Simulation summary

According to r²SCAN+rVV10, IrTeCl (P2/m, No. 10) has a unit cell volume (Z = 2) of 140.7 Å³ and a volume per atom of 23.45 Å³.

At the DFT (r2SCAN) level, NaH2AsO4·H2O (P212121) shows a unit cell volume (44 atoms) of 442.6 Å³.

According to SCAN+rVV10, inverse Heusler CoFe2Si has a unit cell volume (16 atoms) of 169.4 Å³.

At the PBE+D3(BJ) level, BiScSb2Se3Te3 (Pm, No. 6) shows a unit cell volume of 287.6 Å³ and a number of atoms in the cell of 10.

According to DFT (r2SCAN), ordered Mg0.5Zn0.5Ag (P4/mmm, No. 123) has a unit cell volume of 66.65 Å³ and a number of atoms in the cell of 4.

According to HSE12, NbMn2CuO6 (R3, No. 146) has a unit cell volume (hexagonal axes) of 330.4 Å³ and a number of atoms in the cell of 30.

According to hybrid DFT (HSE06), CdZnBe2Se4 (I-4, No. 82) has a unit cell volume of 336.1 Å³, a number of formula units Z of 2 and a volume per atom of 21.00 Å³.

According to hybrid DFT (HSE06), dichromium pentoxide (C2/m, No. 12) has a unit cell volume of 211.1 Å³ and a number of formula units Z of 2.

According to PBE+D3(BJ), ordered AlAs0.5Sb0.5 (P3m1, No. 156) has a unit cell volume (4 atoms) of 103.9 Å³.

According to DFT (r2SCAN), Mn2NaSbSe (P4mm, No. 99) has a unit cell volume of 133.7 Å³ and a number of formula units Z of 1.

According to DFT (r2SCAN), SrAl3B (Pmmm) has a unit cell volume (Z = 12) of 1175 Å³ and a volume per atom of 19.59 Å³.

At the PET-OMAD-S+D3(BJ) (machine-learned potential) level, Tl2Ga2SSe3 (P3m1) shows a unit cell volume of 198.4 Å³, a number of formula units Z of 1 and a volume per atom of 24.80 Å³.

At the DFT (r2SCAN) level, Pb2GaZnBa (I4mm, No. 107) shows a unit cell volume (Z = 2) of 280.7 Å³.

At the DFT (PBEsol) level, Tl3ClBr2 (P-6m2, No. 187) shows a unit cell volume of 202.9 Å³ and a number of atoms in the cell of 6.

At the DFT (r2SCAN) level, Mn3SnC (Pm-3m) shows a unit cell volume (5 atoms) of 68.50 Å³.

At the DFT (PBE) level, Zn3Sc (P63/mmc, No. 194) shows a unit cell volume (8 atoms) of 133.3 Å³.

According to DFT (r2SCAN), CrGa3Mg2S8 (R-3m, No. 166) has a unit cell volume (hexagonal axes, 42 atoms) of 812.3 Å³.

According to r²SCAN+U, Ca3Co2O6 (C2/c) has a unit cell volume (Z = 4) of 491.0 Å³.

According to r²SCAN+rVV10, rubidium niobate (Pm-3m, No. 221) has a unit cell volume of 65.51 Å³ and a number of atoms in the cell of 5.

At the EAM (force field) level, Fe2CoNi (Pmmm) shows a unit cell volume (Z = 1) of 45.47 Å³.

At the r²SCAN+D4 level, ZrPt3C32S16F48 (P-1, No. 2) shows a unit cell volume (Z = 1) of 1447 Å³.

At the DFT (PBEsol) level, Ga4CuSc (I4/mmm, No. 139) shows a unit cell volume of 370.8 Å³ and a number of atoms in the cell of 24.

According to DFT (PBE), CsCl-type TiRu has a unit cell volume of 29.21 Å³ and a number of atoms in the cell of 2.

At the DFT (PBEsol) level, MnCrW2 (Fm-3m, No. 225) shows a unit cell volume (Z = 4) of 211.7 Å³ and a volume per atom of 13.23 Å³.

At the r²SCAN+rVV10 level, cubic strontium fluoride (Fm-3m, No. 225) shows a unit cell volume of 191.5 Å³ and a number of formula units Z of 4.

At the DFT (PBEsol) level, Al3Rh4Mg (P4/mmm, No. 123) shows a unit cell volume of 107.1 Å³ and a number of formula units Z of 1.

According to optB88-vdW, hexagonal zirconium monoxide has a unit cell volume (Z = 3) of 77.98 Å³.

According to DFT (r2SCAN), BaYLiAg (I4/mmm) has a unit cell volume (Z = 4) of 475.6 Å³ and a volume per atom of 29.72 Å³.

According to DFT (r2SCAN), PdIn2Br4Cl2 (I4/mmm) has a unit cell volume (18 atoms) of 517.0 Å³.

According to DFT (r2SCAN), BaTiN2 (I-42d) has a unit cell volume of 272.8 Å³ and a number of formula units Z of 4.

According to MACE-MPA-0 (machine-learned potential), TaSrNO2 (Pmc21, No. 26) has a unit cell volume of 135.8 Å³ and a number of atoms in the cell of 10.

According to r²SCAN+rVV10, LiAgB2O4 (P21) has a unit cell volume of 179.7 Å³ and a number of atoms in the cell of 16.